## monoclinic NaNpN2 (space group #12)
r2SCAN results
elastic stiffness C44: 27.6 GPa
elastic stiffness C55: 28.3 GPa
elastic stiffness C66: 92.7 GPa
elastic stiffness C15: 1.1 GPa
elastic stiffness C25: -12.8 GPa
elastic stiffness C35: -7.1 GPa